First-principles data

r2SCAN predicts that ZnCoCa$_2$O$_6$ [C2/m] (remark: another spin order may be lower) has a total magnetic moment of 3.0 μB/formula unit.